CsTlNpBr<sub>6</sub> [P-31c, No. 163], 237Np Mössbauer effect / r2SCAN meta-GGA / isomer shift (IS) at the Np site relative to NpAl<sub>2</sub> -2 mm/s